Formula; Space group; Method; Result
Cr2CoRh; I4/mmm; r2SCAN meta-GGA; "Cr 3d electron count per atom (filled states) 5.0; Cr 3d-band center vs. E_F (occupied states) -1.99 eV; Co 3d electron count per atom (filled states) 7.6; Co 3d-band center vs. E_F (occupied states) -2.65 eV; Rh 4d electron count per atom (filled states) 8.3; Rh 4d-band center vs. E_F (occupied states) -2.96 eV"
C16H12F5NO2; P21; r2SCAN+rVV10; "C 2p electron count per atom (filled states) 2.5; mean energy of the filled carbon 2p states measured from the valence band edge -5.34 eV; H 1s electron count per atom (filled states) 0.6; mean energy of the filled hydrogen 1s states measured from the valence band edge -5.32 eV; O 2p electron count per atom (filled states) 4.4; mean energy of the filled oxygen 2p states measured from the valence band edge -4.07 eV"
Ba2Ga7Si; P-4m2; r2SCAN meta-GGA; "Ba 5p electron count per atom (filled states) 5.9; Ba 5p-band center vs. E_F (occupied states) -13.81 eV; Ga 4s electron count per atom (filled states) 1.1; Ga 4s-band center vs. E_F (occupied states) -6.51 eV; Ga 4p electron count per atom (filled states) 2.3; Ga 4p-band center vs. E_F (occupied states) -3.42 eV"
MgCoIn4; Pmma; r2SCAN meta-GGA; "Co 3d electron count per atom (filled states) 8.1; Co 3d-band center vs. E_F (occupied states) -1.38 eV; In 5s electron count per atom (filled states) 1.2; In 5s-band center vs. E_F (occupied states) -5.59 eV; In 5p electron count per atom (filled states) 2.2; In 5p-band center vs. E_F (occupied states) -3.44 eV"
Sc8P3Se4; C2/m; r2SCAN meta-GGA; "Sc 3d electron count per atom (filled states) 1.9; Sc 3d-band center vs. E_F (occupied states) -2.94 eV; P 3p electron count per atom (filled states) 4.1; P 3p-band center vs. E_F (occupied states) -3.44 eV; Se 4p electron count per atom (filled states) 4.7; Se 4p-band center vs. E_F (occupied states) -5.06 eV"
β-LiSn; -; r2SCAN meta-GGA; "Sn 5s electron count per atom (filled states) 1.5; Sn 5s-band center vs. E_F (occupied states) -7.22 eV; Sn 5p electron count per atom (filled states) 3.0; Sn 5p-band center vs. E_F (occupied states) -2.76 eV"
BaYZn3CoO7; Cmc21; r2SCAN+U; "Co 3d electron count per atom (filled states) 6.8; mean energy of the filled cobalt 3d states measured from the valence band edge -4.59 eV; O 2p electron count per atom (filled states) 5.2; mean energy of the filled oxygen 2p states measured from the valence band edge -2.56 eV"
Ba2Ru2Si2C; C2/m; r2SCAN meta-GGA; "C 2p electron count per atom (filled states) 3.1; C 2p-band center vs. E_F (occupied states) -3.75 eV"
Li4Pb3O8; R-3m; r2SCAN meta-GGA; "Pb 6s electron count per atom (filled states) 0.9; mean energy of the filled lead 6s states measured from the valence band edge -6.65 eV; Pb 6p electron count per atom (filled states) 0.9; mean energy of the filled lead 6p states measured from the valence band edge -3.06 eV; O 2p electron count per atom (filled states) 5.0; mean energy of the filled oxygen 2p states measured from the valence band edge -1.70 eV"
BiCu2AlSe4; I-42m; r2SCAN+rVV10; "Se 4p electron count per atom (filled states) 4.7; mean energy of the filled selenium 4p states measured from the valence band edge -3.67 eV"
Sr2LaAg; P4mm; r2SCAN meta-GGA; "La 5d electron count per atom (filled states) 2.5; La 5d-band center vs. E_F (occupied states) -1.01 eV; La 4f electron count per atom (filled states) 0.1; La 4f-band center vs. E_F (occupied states) -1.11 eV; Ag 4d electron count per atom (filled states) 9.8; Ag 4d-band center vs. E_F (occupied states) -4.91 eV"
Ag2CdIBr3; P1; r2SCAN+rVV10; "Br 4p electron count per atom (filled states) 5.6; mean energy of the filled bromine 4p states measured from the valence band edge -2.47 eV"